DFT results

At the HSE06 + SOC level, holes in La2O2(SO4) (space group C2/c) shows an absolute Seebeck coefficient S(T = 900 K) at doping level N = 1e+18 cm⁻³ of 842 uV/K, an absolute Seebeck coefficient S(T = 900 K) at doping level N = 1e+19 cm⁻³ of 644 uV/K, an absolute Seebeck coefficient S(T = 900 K) at doping level N = 1e+20 cm⁻³ of 445 uV/K and an absolute Seebeck coefficient S(T = 900 K) at doping level N = 1e+21 cm⁻³ of 245 uV/K.
At the PBEsol+DMFT level, Ca₂MnO₃ (space group #71) shows a largest long-lived d-shell local moment in the paramagnetic state of 4.863 Bohr magnetons and a largest instantaneous d-shell magnetic moment of 4.876 Bohr magnetons.
According to HSE06 + SOC, mobile holes (h⁺) in CuBSeS (space group #24) has an absolute Seebeck coefficient S(T = 900 K) at doping level N = 1e+18 cm⁻³ of 734 uV/K, an absolute Seebeck coefficient S(T = 900 K) at doping level N = 1e+19 cm⁻³ of 537 uV/K, an absolute Seebeck coefficient S(T = 900 K) at doping level N = 1e+20 cm⁻³ of 345 uV/K and an absolute Seebeck coefficient S(T = 900 K) at doping level N = 1e+21 cm⁻³ of 176 uV/K.
According to DFT (LDA), the CoNi₂Zn(100) surface (space group #139) (3.5 Å thick film) has a magnetic moment per atom of 0.63 Bohr magnetons per atom.
At the r2SCAN+rVV10 shifted to the HSE06 gap level, C₄H₂₆B₁₄N₄O₂₆ (space group #2) shows a long-wavelength refractive index of 1.53, a high-frequency dielectric constant of 2.33, a refractive index at a wavelength of 589 nm of 1.54, a birefringence Δn at long wavelengths of 0.064, an optical birefringence at 589 nm of 0.066 and an Abbe no. of 85.
According to DFT-HSE06, neutral N in an interstitial position (Nᵢ) in VRh₃ (space group #194) (24 atoms per supercell) has a DOS near E_F (about ±0.4 eV) of 0.523 states/eV per atom.
At the DFT-r2SCAN level, Ta₂CrRu₅B₂ (space group #127) shows a maximum ρλ over the transport axes of 47.7 ×10⁻¹⁶ Ω m² and a spin polarization of the current of -6 %.
According to r2SCAN+SOC, Ag₂LaAs₂ (space group #164) (with the lattice vectors of Mg₂LaAs₂) has a computed energy gap of 0.00 eV.